At the r²SCAN with HSE06's shift level, a-Sn0.59In0.41O1.79 (remark: a learned potential made the glass) shows a theoretical Tauc-plot optical bandgap of 2.149 eV and a refractive index at 633 nm of 2.092.
At the r²SCAN with HSE06's shift level, a-Al0.68Hf0.19Si0.13O1.66 (remark: a learned potential made the glass) shows a theoretical Tauc-plot optical bandgap of 5.982 eV and a refractive index at 633 nm of 1.730.
According to r²SCAN with HSE06's shift, a-AlSiOxNy (Al:Si = 76:24, O:N = 77:23) (remark: a learned potential made the glass) has a theoretical Tauc-plot optical bandgap of 4.978 eV and a refractive index at 633 nm of 1.741.
At the r²SCAN with HSE06's shift level, a-As–Se (40 at.% As and 60 at.% Se) (remark: a learned potential made the glass; this method failed a lab check: Tauc gap, between like materials) shows a theoretical Tauc-plot optical bandgap of 1.571 eV.
At the r²SCAN with HSE06's shift level, amorphous Al76Mg24 oxide (remark: a learned potential made the glass) shows a theoretical Tauc-plot optical bandgap of 5.186 eV and a refractive index at 633 nm of 1.666.
According to r²SCAN with HSE06's shift, a-Si0.21Te0.79 (remark: a learned potential made the glass; this method failed a lab check: Tauc gap, between like materials) has a theoretical Tauc-plot optical bandgap of 0.889 eV.
According to r²SCAN with HSE06's shift, a-Si0.74Ge0.16Sr0.1O1.9 (remark: a learned potential made the glass) has a theoretical Tauc-plot optical bandgap of 5.635 eV and a refractive index at 633 nm of 1.534.